| Crystal | Space group | Functional | Superconducting temperature by anisotropic Eliashberg theory in r2SCAN [K] |
|---|---|---|---|
| Pr3GaGe3 | Imm2 | anisotropic Eliashberg theory in r2SCAN | 0.3 |
| NdRhGe3 | I4mm | anisotropic Eliashberg theory in r2SCAN | 0.4 |